Within GGA-PBE, Pb2TiTaO6 (P4/mmm) is found to have a unit cell volume (10 atoms) of 131.5 Å³. Within DFT-LDA, AgNiCu2 (Pmm2) is found to have a unit cell volume (Z = 1) of 48.06 Å³ and a volume per atom of 12.02 Å³.